According to r2SCAN meta-GGA, the barium neptunium nitride Ba3NpN4 in Pmn21 has a V/N of 21 Å3/atom.